DFT results

HfW2ZrSi4 (Pm) by DFT-PBEsol => conventional cell volume 123.2 Å³, number of formula units Z 1, volume per atom 15.40 Å³
CoCd2MgO4 (R3m) by DFT-PBEsol (remark: not the ground state) => volume of the unit cell (hexagonal axes) 328.0 Å³, number of formula units Z 3
MgPd2Y3 (P4/mmm) by optPBE-vdW => cell volume 141.6 Å³, number of atoms in the cell 6
Sc2FeYO6 (Pc) by r²SCAN+U => unit-cell volume (Z = 8) 922.4 Å³
beta-molybdenum disilicide by DFT-PBE => cell volume (9 atoms) 121.9 Å³
La6RhSn2 (P-62m) by PET-OMat-S (machine-learned potential) (remark: doubtful: it relaxed to a cell whose proportions differ from the given one's by over 8%) => unit cell volume (Z = 1) 283.3 Å³
Ru11Mo (R32) by GFN1-xTB (tight binding) => conventional cell volume (hexagonal axes) 522.2 Å³, number of formula units Z 3
Mn3MgCaO8 (Cm) by DFT-r2SCAN => unit cell volume 280.9 Å³, number of atoms in the cell 26